compound, space group, method, unit cell volume [Å³], number of atoms in the cell, volume per atom [Å³]
SrLiBi intermetallic, P6̄m2, DFT (r2SCAN), 91.29, 3, 30.43